hybrid DFT (HSE06) predicts that NaLaO(OH)<sub>2</sub> (Fmmm) has a total spin moment of 0.00 μB/formula unit. DFT (LDA) predicts that Mo2Ru7Co (P3m1) has a total spin moment of 0.30 μB/formula unit. rev-vdW-DF2 gives MnAsS4 (C2/m) a total spin moment of 2.05 μB/formula unit. DFT (r2SCAN) gives SrVCoP<sub>2</sub> (I-4m2) a total spin moment of 0.00 μB/formula unit. DFT (PBE) predicts that MnAlSn (P4/nmm) (remark: other calculations of this phase find no net moment) has a total spin moment of 2.17 μB/formula unit. DFT (r2SCAN) predicts that PbScIn<sub>5</sub>Hf(BO<sub>3</sub>)<sub>8</sub> (R3) has a total spin moment of 0.00 μB/formula unit. r2SCAN+U+rVV10 predicts that Cu<sub>2</sub>O(SeO<sub>4</sub>) (P4<sub>1</sub>2<sub>1</sub>2) has a total spin moment of 0.00 μB/formula unit. r2SCAN0 gives CeRhIn<sub>5</sub> (P4/mmm) a total spin moment of 0.03 μB/formula unit. DFT (r2SCAN) gives EuBe<sub>3</sub>Al<sub>2</sub>O<sub>7</sub> (R3m) a total spin moment of 7.00 μB/formula unit. DFT (r2SCAN) gives Hf<sub>3</sub>Zr<sub>3</sub>MnSb<sub>2</sub> (P-62m) a total spin moment of 0.00 μB/formula unit. DFT (r2SCAN) gives Fe<sub>13</sub>Si<sub>3</sub> (Pm-3m) a total spin moment of 31.18 μB/formula unit. DFT (r2SCAN) gives CePu2O6 (P-3m1) a total spin moment of 8.00 μB/formula unit. DFT (r2SCAN) predicts that ScTaC (R-3m) (remark: the magnetic order is undecided) has a total spin moment of 0.30 μB/formula unit. DFT (r2SCAN) gives Li<sub>4</sub>Ag<sub>3</sub>Se (Cmcm) a total spin moment of 0.00 μB/formula unit. r2SCAN+rVV10 gives CrVO4-type titanium(III) phosphate a total spin moment of 0.00 μB/formula unit. DFT (r2SCAN) gives V<sub>2</sub>CuSn (P4/nmm) a total spin moment of 0.00 μB/formula unit. DFT (PBE) predicts that Ca<sub>3</sub>PVO<sub>7</sub> (I4mm) (remark: another spin order may be lower) has a total spin moment of 1.59 μB/formula unit. DFT (r2SCAN) predicts that TlAgOF<sub>2</sub> (Pnma) has a total spin moment of 0.00 μB/formula unit. DFT (r2SCAN) gives RhPtGa<sub>2</sub> (Fm-3m) a total spin moment of 0.00 μB/formula unit. hybrid DFT (HSE06) predicts that Zr<sub>5</sub>Fe<sub>4</sub>Co (P4/mmm) (remark: other calculations of this phase find no net moment) has a total spin moment of 4.88 μB/formula unit. DFT (r2SCAN) predicts that BaIr<sub>2</sub>Si<sub>2</sub> (P2<sub>1</sub>/c) has a total spin moment of 0.00 μB/formula unit. PBE+U gives NaMn3O4 (Pm-3m) a total spin moment of 4.65 μB/formula unit. DFT (r2SCAN) predicts that FeSn<sub>3</sub> (I4<sub>1</sub>/acd) has a total spin moment of 2.23 μB/formula unit. DFT (r2SCAN) gives Li3IrPd2 (P-6m2) a total spin moment of 0.00 μB/formula unit. r2SCAN+rVV10 predicts that manganese tribromide (P-1) has a total spin moment of 0.00 μB/formula unit. r2SCAN+rVV10 predicts that Co<sub>2</sub>Ni<sub>4</sub>AlGe<sub>5</sub> (I4/mmm) (remark: another spin order may be lower) has a total spin moment of 1.78 μB/formula unit. r2SCAN+rVV10 predicts that Cs<sub>2</sub>Gd<sub>2</sub>TeS<sub>3</sub> (P3m1) has a total spin moment of 0.00 μB/formula unit. DFT (r2SCAN) gives Ga<sub>4</sub>SiS<sub>4</sub> (I-4) a total spin moment of 0.00 μB/formula unit. DFT (r2SCAN) predicts that AlGe2AsO8 (Cmmm) has a total spin moment of 0.00 μB/formula unit. r2SCAN+D4 predicts that CH<sub>3</sub>PBr<sub>2</sub> (Cm) has a total spin moment of 0.00 μB/formula unit. DFT (PBEsol) predicts that Rh2AgCu3 (P4/mmm) (remark: another spin order may be lower) has a total spin moment of 0.83 μB/formula unit. hybrid DFT (HSE06) gives La<sub>3</sub>Sc<sub>5</sub>O<sub>12</sub> (Ia-3d) a total spin moment of 0.00 μB/formula unit.